1. zirconium monoxide (Pm-3m): DFT-r2SCAN unit-cell volume (6 atoms) 85.14 Å³, volume per atom 14.19 Å³
2. scheelite-type yttrium chromate(V): DFT-r2SCAN unit-cell volume 281.5 Å³, number of atoms in the cell 24
3. Sn₂GaY₂As (Amm2): MACE-MPA-0 (machine-learned potential) unit-cell volume 287.1 Å³, number of formula units Z 2
4. PbPtY (P-62m): DFT-PBEsol unit-cell volume 198.7 Å³, number of atoms in the cell 9, volume per atom 22.08 Å³
5. magnesium thioaluminate (C2/m): r2SCAN+rVV10 unit-cell volume (14 atoms) 249.3 Å³, volume per atom 17.81 Å³
6. cadmium(II) oxide (F-43m): DFT-PBEsol unit-cell volume 130.6 Å³, number of formula units Z 4
7. ordered Mg₀.₂Zn₀.₈Se₀.₄Te₀.₆ (R3m): DFT-r2SCAN unit-cell volume (hexagonal axes) 813.3 Å³, number of atoms in the cell 30
8. NiCoFe₂ (Pmmm): MACE-MPA-0 (machine-learned potential) unit-cell volume 45.92 Å³, number of formula units Z 1
9. SnMgPAs (Cc): SevenNet-0+D3(BJ) (machine-learned potential) unit-cell volume (Z = 4) 413.1 Å³
10. NiTi₃ (Pm-3n): DFT-r2SCAN unit-cell volume 119.5 Å³, number of formula units Z 2
11. body-centered cubic tantalum metal: DFT-PBE unit-cell volume (2 atoms) 36.66 Å³, volume per atom 18.33 Å³
12. Ni₂PdCoFe₄ (I4/mmm): DFT-PBEsol unit-cell volume 182.6 Å³, number of atoms in the cell 16, volume per atom 11.41 Å³
13. Al₃GaN₃Sb (P3m1): DFT (LDA) unit-cell volume 111.7 Å³, number of atoms in the cell 8
14. thallium tantalum selenide (I-43m): DFT-PBE unit-cell volume 523.3 Å³, number of formula units Z 2
15. WTeO₆ (P4mm): DFT-PBEsol unit-cell volume (Z = 1) 108.3 Å³, volume per atom 13.54 Å³
16. HfPt2Au (I4/mmm): DFT (LDA) unit-cell volume 128.3 Å³, number of formula units Z 2
17. Ni₃IrSi₄ (Pmc2₁): DFT-PBE unit-cell volume 206.2 Å³, number of formula units Z 2
18. CuPbI₃ (P6₃mc): r2SCAN+rVV10 unit-cell volume (Z = 2) 353.5 Å³
19. GaInSr₂O₅ (Pnma): DFT-r2SCAN unit-cell volume 525.6 Å³, number of formula units Z 4
20. GaMg₂SbN₄ (Pmn2₁): DFT-r2SCAN unit-cell volume (16 atoms) 205.3 Å³
21. silver aluminium sulfide (R3m): PET-MAD-S 1.6 (machine-learned potential) unit-cell volume (hexagonal axes, 12 atoms) 221.4 Å³
22. Ag₄Au₃Sr₂ (Fmmm): DFT-HSE06 unit-cell volume (36 atoms) 798.7 Å³
23. Pd₈Os (I4/mmm): PET-OMat-S (machine-learned potential) unit-cell volume (18 atoms) 272.2 Å³
24. Rb₂TeO₂F₄ (I4/m): r2SCAN+D3(BJ) unit-cell volume (18 atoms) 330.5 Å³, volume per atom 18.36 Å³